## SrAg2 (Imma)
DFT (r2SCAN) results
cell volume: 306.1 Å³
number of atoms in the cell: 12

## aluminum arsenide (AlAs)
DFT (PBE) results
unit-cell volume (Z = 4): 188.4 Å³

## W₄Nb₃ (I4/mmm)
r2SCAN+SOC results
cell volume: 233.7 Å³
number of atoms in the cell: 14

## hexagonal FeSe (P63/mmc)
CHGNet 0.3.0 (machine-learned potential) results
volume of the unit cell (4 atoms): 63.97 Å³

## LaSc₂Ga₂ (I4/mmm)
PET-OMat-S (machine-learned potential) results
unit cell volume: 243.5 Å³
number of atoms in the cell: 10
volume per atom: 24.35 Å³

## MgZnGe₂As₄ (I4̄)
TM results
volume of the unit cell (16 atoms): 372.6 Å³

## LaAg₄ (I4/mmm)
DFT (r2SCAN) results
unit-cell volume: 218.7 Å³
number of atoms in the cell: 10
volume per atom: 21.87 Å³

## ScTiCu₂ (Pmma)
DFT (PBEsol) results
volume of the unit cell: 121.9 Å³
number of formula units Z: 2
volume per atom: 15.23 Å³

## MgCdSe₂ (R3m)
DFT-LDA results
unit-cell volume (hexagonal axes): 316.1 Å³
number of formula units Z: 3

## TiNb (I4/mmm)
DFT (PBEsol) results
unit cell volume: 271.8 Å³
number of formula units Z: 8

## BaNiBr6 (R-3m)
PET-MAD-S 1.6 (machine-learned potential) results
unit-cell volume (hexagonal axes, Z = 3): 693.1 Å³

## carobbiite (potassium fluoride)
rSCAN results
unit cell volume: 148.8 Å³
number of formula units Z: 4

## Ba₂BeO₃ (C2/m)
DFT (r2SCAN) results
cell volume: 412.3 Å³
number of formula units Z: 4
volume per atom: 17.18 Å³

## Ba2Hg (I4/mmm)
r2SCAN+rVV10 results
unit-cell volume: 265.5 Å³
number of formula units Z: 2

## Cd₃SnSe₄ (I4̄2m)
r2SCAN+SOC results
volume of the conventional unit cell (Z = 2): 496.2 Å³
volume per atom: 31.01 Å³

## Si₂CGe (Pmm2)
hybrid DFT (HSE06) results
unit cell volume: 61.81 Å³
number of atoms in the cell: 4

## sodium trifluoroberyllate (NaBeF₃) (P2₁/c)
r2SCAN+rVV10 results
unit cell volume (Z = 4): 208.4 Å³

## NiRh2Pt9 (P4/mmm)
DFT (r2SCAN) results
cell volume V: 177.2 Å³
number of atoms in the cell: 12
volume per atom: 14.77 Å³

## indium bismuthide (InBi) (P4/nmm)
SevenNet-l3i5 (machine-learned potential) results
cell volume V (4 atoms): 125.6 Å³

## Sr₂MgH₆ (P3̄m1)
DFT (PBEsol) results
unit cell volume (Z = 1): 105.2 Å³

## Rb6NpO6 (R-3)
r2SCAN+U results
conventional cell volume (hexagonal axes, Z = 3): 841.6 Å³

## half-Heusler titanium cobalt antimonide
rSCAN results
cell volume: 199.9 Å³
number of formula units Z: 4

## LaScAl₂O₆ (P3̄m1)
DFT (PBEsol) results
unit cell volume: 117.6 Å³
number of atoms in the cell: 10

## Bi2O2S (I4/mmm)
DFT (PBEsol) results
unit cell volume (10 atoms): 173.7 Å³

## lithium gallate (LiGaO₂) (I4₁/amd)
DFT (r2SCAN) results
unit cell volume (16 atoms): 138.1 Å³
volume per atom: 8.630 Å³

## CoPd₄Ni₈ (C2/m)
EAM (force field) results
cell volume V (Z = 2): 320.3 Å³
volume per atom: 12.32 Å³

## C14H10N4O4 (P-1)
rVV10 results
volume of the conventional unit cell (Z = 1): 325.3 Å³
volume per atom: 10.17 Å³

## CoNiAs₂ (Pnnm)
DFT (PBE) results
cell volume V: 113.0 Å³
number of formula units Z: 2
volume per atom: 14.12 Å³

## Sc₃Pd₅Zn (P6₃/mcm)
DFT (r2SCAN) results
unit cell volume (Z = 2): 299.3 Å³

## wurtzite-stannite Cu₂CdSiSe₄
r2SCAN+rVV10 results
unit cell volume: 353.4 Å³
number of atoms in the cell: 16
volume per atom: 22.09 Å³

## AlIn₃PSb₃ (R3m)
DFT (r2SCAN) results
unit cell volume (hexagonal axes): 745.9 Å³
number of formula units Z: 3

## fluorite-type magnesium fluoride
optB88-vdW results
volume of the unit cell: 123.9 Å³
number of formula units Z: 4